Lu4Ca3O9 (R3) was studied in r²SCAN (remark: signs depend on the cell's orientation), where its r11 (electronic contribution) equals 0.57 pm/V, its r33 (electronic contribution) equals -0.04 pm/V, its r51 (electronic contribution) equals -0.01 pm/V, its r22 (electronic contribution) equals 0.07 pm/V, its r13 (electronic contribution) equals -0.01 pm/V and its r41 (electronic contribution) equals 0.00 pm/V.
PtCoO2(01-12) [R-3m] on ZrO2(110) [Fm-3m], fit 3 was studied in r2SCAN+rVV10 with HSE06 band edges (remark: this method failed a lab check: a barrier's change between two metals on one substrate), where its Schottky barrier to the conduction band equals 2.28 eV and its Schottky barrier to the valence band equals 2.72 eV.